NbGe2 (P6222), at 300 K; r2SCAN; cubic forces at classical thermal displacements percent of harmonic: 14; four phonon percent of heat carrying phonons scattering: 9; tunnelling percent of conductivity: 2
ordered CdSn0.5Si0.5As2 (I-4), calculated at 600 K; r²SCAN+rVV10; cubic forces at classical thermal displacements percent of harmonic: 25; four phonon percent of heat carrying phonons scattering: 25; tunnelling percent of conductivity: 4
Ga2CrS4 (P-1), at 600 K; r²SCAN+rVV10; cubic forces at classical thermal displacements percent of harmonic: 28; four phonon percent of heat carrying phonons scattering: 13; tunnelling percent of conductivity: 4
As4Ba2Ga2Mg (C2/m), calculated at 300 K; r²SCAN+rVV10; cubic forces at classical thermal displacements percent of harmonic: 21; four phonon percent of heat carrying phonons scattering: 23; tunnelling percent of conductivity: 13
Sr2Ge (Fm-3m), at 600 K; r2SCAN; cubic forces at classical thermal displacements percent of harmonic: 28; four phonon percent of heat carrying phonons scattering: 13; tunnelling percent of conductivity: 8
Ba3GaN3 (P63/m), at 600 K; r2SCAN; cubic forces at classical thermal displacements percent of harmonic: 29; four phonon percent of heat carrying phonons scattering: 16; tunnelling percent of conductivity: 22
CoMn3O8 (R-3m), at 600 K; r²SCAN+U+rVV10; cubic forces at classical thermal displacements percent of harmonic: 18; four phonon percent of heat carrying phonons scattering: 7; tunnelling percent of conductivity: 2
α-AsGaO4, calculated at 600 K; r2SCAN; cubic forces at classical thermal displacements percent of harmonic: 22; four phonon percent of heat carrying phonons scattering: 42; tunnelling percent of conductivity: 27